Simulation summary

Crystal, Symmetry, System, Method, Result
S4SrTb2, "Pnma, no. 62", 300 K, r2SCAN, "median phonon group velocity (heat-carrying modes, minimum-κ direction) 1.5 km/s; median phonon lifetime (heat-carrying modes, minimum-κ direction) 13 ps"
Nb4AlC3, P63/mmc, at 300 K, r2SCAN, median group velocity of heat-carrying phonons along the direction of highest thermal conductivity 2.0 km/s; median lifetime of heat-carrying phonons along the direction of highest thermal conductivity 37 ps
yttrium titanium oxysulfide (Y2Ti2O5S2), "I4/mmm, no. 139", 600 K, r2SCAN, "median phonon group velocity (heat-carrying modes, minimum-κ direction) 2.8 km/s; median phonon lifetime (heat-carrying modes, minimum-κ direction) 13 ps"
AgF5Ir, "C2/c, no. 15", 300 K, r2SCAN, "median phonon group velocity (heat-carrying modes, minimum-κ direction) 1.0 km/s; median phonon lifetime (heat-carrying modes, minimum-κ direction) 7.0 ps"
berlinite-type gallium(III) phosphate, -, 300 K, r2SCAN, median phonon group velocity (heat-carrying modes) 2.8 km/s
La2S2Te, "Immm, no. 71", 300 K, r2SCAN+rVV10, median group velocity of heat-carrying phonons along the direction of highest thermal conductivity 1.6 km/s; median lifetime of heat-carrying phonons along the direction of highest thermal conductivity 8.7 ps
CaO4Rh2, "Pnma, no. 62", 600 K, r2SCAN, median group velocity of heat-carrying phonons along the direction of highest thermal conductivity 3.0 km/s; median lifetime of heat-carrying phonons along the direction of highest thermal conductivity 3.3 ps
rubidium dysprosium double sulfate (RbDy(SO4)2), "Pnna, no. 52", 300 K, r2SCAN, "median phonon group velocity (heat-carrying modes, minimum-κ direction) 1.2 km/s; median phonon lifetime (heat-carrying modes, minimum-κ direction) 10 ps"
In2Se2Te, "C2/m, no. 12", 300 K, r2SCAN+rVV10, "median phonon group velocity (heat-carrying modes, minimum-κ direction) 0.86 km/s; median phonon lifetime (heat-carrying modes, minimum-κ direction) 20 ps"
Ag2GeK2S4, "Fddd, no. 70", 300 K, r2SCAN, "median phonon group velocity (heat-carrying modes, minimum-κ direction) 0.89 km/s; median phonon lifetime (heat-carrying modes, minimum-κ direction) 3.9 ps"
molybdenum(III) bromide (MoBr3), "P6_3/mcm, no. 193", 300 K, r2SCAN+U+rVV10, median group velocity of heat-carrying phonons along the direction of highest thermal conductivity 2.8 km/s; median lifetime of heat-carrying phonons along the direction of highest thermal conductivity 11 ps
SSeSi, "Cmmm, no. 65", 600 K, r2SCAN+rVV10, "median phonon group velocity (heat-carrying modes, minimum-κ direction) 1.1 km/s; median phonon lifetime (heat-carrying modes, minimum-κ direction) 3.9 ps"
AsS2, C2, at 300 K, r2SCAN+rVV10, "median phonon group velocity (heat-carrying modes, minimum-κ direction) 1.1 km/s; median phonon lifetime (heat-carrying modes, minimum-κ direction) 8.0 ps"
Cu2GaInO4, "P-3m1, no. 164", 600 K, r2SCAN, median group velocity of heat-carrying phonons along the direction of highest thermal conductivity 3.4 km/s; median lifetime of heat-carrying phonons along the direction of highest thermal conductivity 9.5 ps
Ba2C4N4O4, "P-1, no. 2", 300 K, r2SCAN, "median phonon group velocity (heat-carrying modes, minimum-κ direction) 1.1 km/s; median phonon lifetime (heat-carrying modes, minimum-κ direction) 4.7 ps"
magnesium dibromide (MgBr2), "P-3m1, no. 164", 300 K, r2SCAN+rVV10, "median phonon group velocity (heat-carrying modes, minimum-κ direction) 1.4 km/s; median phonon lifetime (heat-carrying modes, minimum-κ direction) 21 ps"
AsGe3P2, "C2/m, no. 12", 600 K, r2SCAN+rVV10, "median phonon group velocity (heat-carrying modes, minimum-κ direction) 0.80 km/s; median phonon lifetime (heat-carrying modes, minimum-κ direction) 30 ps"
PaSe4Y, "C2/m, no. 12", 300 K, r2SCAN+rVV10, "median phonon group velocity (heat-carrying modes, minimum-κ direction) 1.2 km/s; median phonon lifetime (heat-carrying modes, minimum-κ direction) 58 ps"
IrSbS4, C2/m, at 300 K, r2SCAN+rVV10, median group velocity of heat-carrying phonons along the direction of highest thermal conductivity 2.6 km/s; median lifetime of heat-carrying phonons along the direction of highest thermal conductivity 28 ps
S3ScU, "Cmcm, no. 63", 300 K, r2SCAN, "median phonon group velocity (heat-carrying modes, minimum-κ direction) 2.1 km/s; median phonon lifetime (heat-carrying modes, minimum-κ direction) 43 ps"